Calculated properties

The (101̄0) facet of trigonal intermetallic RuIr₂Co₂ (space group No. 164) (6.9 Å film) was studied in GGA-PBEsol, where its WF equals 4.8 eV. Within r2SCAN+rVV10, Te3Se (space group Cmmm) is found to have a Re(ε) at 633 nm of -33 and an imaginary permittivity ε″ at 633 nm of 4.0. Within r²SCAN, tetragonal intermetallic MnPtCu₂ (space group No. 139) (remark: metallic, and in good metals electrons carry most of the heat) is found to have a Pugh's ratio B/G of 2.60, a longitudinal speed of sound of 4.62 km s⁻¹, a transverse sound velocity of 2.33 km s⁻¹, a Debye velocity of 2.61 km s⁻¹, a Debye temp. of 328 K and a κ_min of 0.92 W/(m·K). Within r²SCAN, rhombohedral Li₄Tb₃ErS₈ (lithium terbium erbium sulfide) (space group No. 166) is found to have an effective mass of holes in the a–b plane of 2.2 m_e and a hole effective mass along the c axis of 0.45 m_e. trigonal intermetallic Mn₅Co₆Al (space group No. 164) was studied in r²SCAN, where its compression modulus equals 204 GPa. the TiIr₃ (110) [Pm3̄m]/SiGe (110) [F4̄3m] interface was studied in r2SCAN+rVV10, where its smallest cross-interface atomic separation equals 2.31 angstrom and its dipole potential step across the interface equals -0.23 eV. Within r2SCAN + SOC, trigonal Y₂CBr₂ (space group No. 164) is found to have a valence-band spin splitting of 0.00 meV, a spin-splitting coefficient αVB of 0.00 eV Å, a CB spin splitting of 0.00 meV and a spin-splitting strength α in the conduction band of 0.00 eV Å. rhombohedral Sc₈CS₄ (space group No. 166) was studied in r²SCAN, where its absorptive part of the interband relative permittivity at 3 eV equals 6.0 and its absorptive part of the interband relative permittivity at 5 eV equals 6.0.